r2SCAN+rVV10 predicts that Ba4H4ICl3 (P4mm) has an energy above hull of 19 meV/atom, a cohesive energy of 3.75 eV/atom, a density of 4.42 g/cm³ and a formation energy with spin-orbit coupling of -1.783 eV/atom. DFT-r2SCAN gives ilmenite-type ZnTiO3 (R-3) (at 300 K) a median free path (heat carriers) of 34 nm, a median speed (heat carriers) of 3.9 km/s and a median lifetime (heat carriers) of 7.2 ps.